DFT (r2SCAN) gives MnPd2Pt2 (C2/m) a magnetic moment of 0.00 μB per formula unit.